Zn$_{2}$SiO$_{4}$-III (space group Pnma, orthorhombic) was studied in r2SCAN+rVV10, harmonic, where its highest phonon by r2SCAN with dispersion forces equals 1037 cm⁻¹, its vibrational entropy at 298 K by r2SCAN with dispersion forces equals 128.8 J/(mol K) and its frequency of the most imaginary phonon by r2SCAN with dispersion forces (negative, or 0 if there is none) equals 0 cm⁻¹. When Zn2SiO4 (hexagonal, R-3) is measured, the standard entropy is 131.4 J/(mol K) (298 K).